1. tetragonal BeZnSr₂O₄ (I-4): DFT-r2SCAN volume of the unit cell (16 atoms) 203.2 Å³
2. FePd3Cu (Cmcm): DFT-r2SCAN volume of the unit cell 276.1 Å³, number of formula units Z 4, volume per atom 13.81 Å³
3. tetragonal Al₅NiCoRu₃ (P4mm): PET-OMat-S (machine-learned potential) volume of the unit cell 129.3 Å³, number of formula units Z 1
4. monoclinic Ti₂SeS₂ (C2/c): HSE06+D3 volume of the unit cell (40 atoms) 736.0 Å³
5. tetragonal Hg₅SSe₄ (I-4m2): PET-MAD-S 1.6 (machine-learned potential) volume of the unit cell 581.0 Å³, number of atoms in the cell 20, volume per atom 29.05 Å³
6. Bi2Se2BrCl (Pm): rVV10 volume of the unit cell 188.3 Å³, number of formula units Z 1, volume per atom 31.39 Å³
7. tetragonal ZnAgGd₂ (P4/mmm): DFT-PBEsol volume of the unit cell 91.01 Å³, number of atoms in the cell 4
8. CdPdAu6 (I4/mmm): rVV10 volume of the unit cell (16 atoms) 295.6 Å³
9. monoclinic W₂InCuO₈ (P2): DFT (LDA) volume of the unit cell (12 atoms) 134.4 Å³
10. tetragonal trinickel phosphide: optB86b-vdW volume of the unit cell (Z = 8) 345.6 Å³
11. cubic Ca₆GeO₈ (Fm-3m): DFT-r2SCAN volume of the unit cell (60 atoms) 830.4 Å³
12. GaAlSb2 (P3m1): PET-OMat-S (machine-learned potential) volume of the unit cell (4 atoms) 120.6 Å³, volume per atom 30.15 Å³
13. orthorhombic CuLuSe₂ (Pnma): DFT-r2SCAN volume of the unit cell 359.7 Å³, number of atoms in the cell 16
14. monoclinic Pb₂SeTe (Cm): GFN1-xTB (tight binding) volume of the unit cell 671.5 Å³, number of atoms in the cell 24
15. cubic NbTa₃C₄ (Pm-3m): DFT-PBE volume of the unit cell 89.83 Å³, number of formula units Z 1
16. cubic GaPdBa (P2₁3): DFT-r2SCAN volume of the unit cell 327.4 Å³, number of formula units Z 4, volume per atom 27.28 Å³